Compound & Symmetry & Theory & K$_0$ [GPa] \\
\hline
Y$_4$Ru$_3$Rh & P4/mmm & r²SCAN & 119 \\
La$_2$BiV$_3$O$_{12}$ & C2/c & r²SCAN & 131 \\
YPtGa4 & Cmcm & r²SCAN & 102 \\
CaFeO(AsO$_4$) & P2$_1$2$_1$2$_1$ & r2SCAN+U & 79 \\